Compound & Symmetry & System & Method & Result \\
\hline
Ti$_{5}$Ge$_{3}$ & P6$_{3}$/mcm, no. 193 & - & r2SCAN meta-GGA & distance to the convex hull 0.0 meV per atom; E$_{coh}$ 5.13 eV per atom; D(E$_{F}$) 0.55 per eV per atom; band-structure Sommerfeld coefficient γ$_{band}$ 10.40 mJ/(mol K²); density ρ 5.92 g cm⁻³ \\
ZrCuSiAs-type LaMnAsO & - & - & r2SCAN meta-GGA & 50 K vibrational entropy 11.2 J/(mol K); 100 K vibrational entropy 38.8 J/(mol K); 200 K vibrational entropy 86.8 J/(mol K); 298 K vibrational entropy 121.2 J/(mol K); 600 K vibrational entropy 187.2 J/(mol K); 1000 K vibrational entropy 237.2 J/(mol K) \\
Y$_{5}$FeNi & Cc, no. 9 & double counting: fixed, bands: pbesol, kelvin: 600 & PBEsol+DMFT at 600 K with a fixed double counting & relative DMFT spectral weight of the magnetic ions at the poorer gap edge (taken as 0 for no gap or a gap set by a wide band) 0.00 %; electronic heat capacity coefficient by DMFT 24.5 mJ/(mol K²) \\
TiSbCO$_{5}$ & C2/m, no. 12 & - & PET-MAD, harmonic, on a structure that the potential relaxed and DFT didn't & edge ratio ν$_{high}$/ν$_{low}$ of the lowest-lying vibrational band gap predicted by an ML potential (1 for a gapless spectrum) 1.05; zero-point energy from a machine-learned potential 82.8 meV per atom; MLIP vibrational entropy S$_{vib}$ at 298 K 155.2 J/(mol K) \\